Calculated properties

When NbRh2Al3 (P4/mmm) is calculated with r²SCAN (remark: metallic, and in good metals electrons carry most of the heat), the bulk modulus divided by modulus of rigidity is 1.92, the longitudinal sound velocity is 6.58 km s⁻¹, the S-wave velocity VS is 3.65 km s⁻¹, the average sound velocity is 4.06 km s⁻¹, the θD is 498 K and the minimum lattice thermal conductivity is 1.3 W m⁻¹ K⁻¹.
When ordered Zr2Ga2.5Al0.5 (No. 83) is calculated with r²SCAN (remark: metallic, and in good metals electrons carry most of the heat), the bulk modulus divided by modulus of rigidity is 1.49, the longitudinal sound velocity is 5.42 km s⁻¹, the S-wave velocity VS is 3.22 km s⁻¹, the average sound velocity is 3.57 km s⁻¹, the θD is 403 K and the minimum lattice thermal conductivity is 0.95 W m⁻¹ K⁻¹.
We ran r²SCAN+rVV10 on C7H5CdN3S2 (P21/c) and found that its bulk modulus divided by modulus of rigidity is 2.37, its longitudinal sound velocity is 3.37 km s⁻¹, its S-wave velocity VS is 1.75 km s⁻¹, its average sound velocity is 1.96 km s⁻¹, its θD is 248 K and its minimum lattice thermal conductivity is 0.69 W m⁻¹ K⁻¹.
When Rh2AuSe4 (No. 227) is calculated with r²SCAN (remark: metallic, and in good metals electrons carry most of the heat), the bulk modulus divided by modulus of rigidity is 4.99, the longitudinal sound velocity is 3.99 km s⁻¹, the S-wave velocity VS is 1.59 km s⁻¹, the average sound velocity is 1.80 km s⁻¹, the θD is 194 K and the minimum lattice thermal conductivity is 0.53 W m⁻¹ K⁻¹.
We ran r²SCAN+rVV10 on ordered TlTe0.5S1.5 (No. 62) and found that its bulk modulus divided by modulus of rigidity is 2.51, its longitudinal sound velocity is 2.37 km s⁻¹, its S-wave velocity VS is 1.21 km s⁻¹, its average sound velocity is 1.35 km s⁻¹, its θD is 134 K and its minimum lattice thermal conductivity is 0.29 W m⁻¹ K⁻¹.
When AgPt2NiSc4 (No. 166) is calculated with r²SCAN (remark: metallic, and in good metals electrons carry most of the heat), the bulk modulus divided by modulus of rigidity is 3.06, the longitudinal sound velocity is 4.57 km s⁻¹, the S-wave velocity VS is 2.18 km s⁻¹, the average sound velocity is 2.45 km s⁻¹, the θD is 280 K and the minimum lattice thermal conductivity is 0.73 W m⁻¹ K⁻¹.
We ran r²SCAN on SnNiCe (No. 194) (remark: metallic, and in good metals electrons carry most of the heat) and found that its bulk modulus divided by modulus of rigidity is 2.54, its longitudinal sound velocity is 3.78 km s⁻¹, its S-wave velocity VS is 1.92 km s⁻¹, its average sound velocity is 2.15 km s⁻¹, its θD is 227 K and its minimum lattice thermal conductivity is 0.53 W m⁻¹ K⁻¹.
We ran r²SCAN on CuEr3GeS7 (No. 173) and found that its bulk modulus divided by modulus of rigidity is 2.00, its longitudinal sound velocity is 4.35 km s⁻¹, its S-wave velocity VS is 2.38 km s⁻¹, its average sound velocity is 2.66 km s⁻¹, its θD is 291 K and its minimum lattice thermal conductivity is 0.69 W m⁻¹ K⁻¹.
When Ag3Te2 (No. 113) is calculated with r²SCAN+rVV10 (remark: metallic, and in good metals electrons carry most of the heat), the bulk modulus divided by modulus of rigidity is 5.22, the longitudinal sound velocity is 2.88 km s⁻¹, the S-wave velocity VS is 1.13 km s⁻¹, the average sound velocity is 1.28 km s⁻¹, the θD is 129 K and the minimum lattice thermal conductivity is 0.33 W m⁻¹ K⁻¹.
We ran r²SCAN on ordered AgIn0.5Al0.5 (No. 25) (remark: metallic, and in good metals electrons carry most of the heat) and found that its bulk modulus divided by modulus of rigidity is 3.05, its longitudinal sound velocity is 3.86 km s⁻¹, its S-wave velocity VS is 1.84 km s⁻¹, its average sound velocity is 2.07 km s⁻¹, its θD is 233 K and its minimum lattice thermal conductivity is 0.60 W m⁻¹ K⁻¹.
We ran r²SCAN+U on WMn3O6 (No. 146) and found that its bulk modulus divided by modulus of rigidity is 2.76, its longitudinal sound velocity is 5.77 km s⁻¹, its S-wave velocity VS is 2.86 km s⁻¹, its average sound velocity is 3.21 km s⁻¹, its θD is 423 K and its minimum lattice thermal conductivity is 1.3 W m⁻¹ K⁻¹.
We ran r²SCAN on Mo2W4V (No. 2) (remark: metallic, and in good metals electrons carry most of the heat) and found that its bulk modulus divided by modulus of rigidity is 2.12, its longitudinal sound velocity is 5.60 km s⁻¹, its S-wave velocity VS is 3.01 km s⁻¹, its average sound velocity is 3.36 km s⁻¹, its θD is 402 K and its minimum lattice thermal conductivity is 1.0 W m⁻¹ K⁻¹.
We ran r²SCAN on M′-type TaSmO4 and found that its bulk modulus divided by modulus of rigidity is 2.17, its longitudinal sound velocity is 5.56 km s⁻¹, its S-wave velocity VS is 2.97 km s⁻¹, its average sound velocity is 3.32 km s⁻¹, its θD is 422 K and its minimum lattice thermal conductivity is 1.2 W m⁻¹ K⁻¹.
We ran r²SCAN+U on Fe8Sr12O27 (No. 2) (remark: metallic, and in good metals electrons carry most of the heat) and found that its bulk modulus divided by modulus of rigidity is 1.76, its longitudinal sound velocity is 6.62 km s⁻¹, its S-wave velocity VS is 3.76 km s⁻¹, its average sound velocity is 4.18 km s⁻¹, its θD is 532 K and its minimum lattice thermal conductivity is 1.4 W m⁻¹ K⁻¹.
When In2Hf6S (No. 225) is calculated with r²SCAN, the bulk modulus divided by modulus of rigidity is 2.19, the longitudinal sound velocity is 4.01 km s⁻¹, the S-wave velocity VS is 2.14 km s⁻¹, the average sound velocity is 2.39 km s⁻¹, the θD is 256 K and the minimum lattice thermal conductivity is 0.60 W m⁻¹ K⁻¹.
When Ca4As3 (No. 55) is calculated with r²SCAN+rVV10, the bulk modulus divided by modulus of rigidity is 1.51, the longitudinal sound velocity is 4.92 km s⁻¹, the S-wave velocity VS is 2.92 km s⁻¹, the average sound velocity is 3.23 km s⁻¹, the θD is 327 K and the minimum lattice thermal conductivity is 0.69 W m⁻¹ K⁻¹.